Computed values

r²SCAN run on SiO2 (silicon(IV) oxide) (space group No. 15) finished: energy above hull = 9 meV/atom, cohesive energy = 6.46 eV/atom, density = 2.30 g/cm³ [observed: SiO2 (phase not stated): cohesive energy = 1864.9 kJ/mol (298 K); SiO2 (α tridymite, C2/c): density = 2270 kg/m³]
rev-vdW-DF2 run on ZrTi2S6 (space group P-31m) finished: volume = 20 Å³/atom
HSE06 run on LaRh2CoGa4 (space group R-3m), (11-20) surface, 4.2 Å film finished: work function = 3.8 eV
r²SCAN run on SrLa2Sn2 (space group No. 127) (remark: metallic, and in good metals electrons carry most of the heat) finished: bulk over shear modulus = 1.50, longitudinal sound speed = 3.92 km/s, transverse sound speed = 2.33 km/s, mean sound speed = 2.58 km/s, Debye temperature = 236 K, minimum lattice thermal conductivity = 0.45 W/(m K)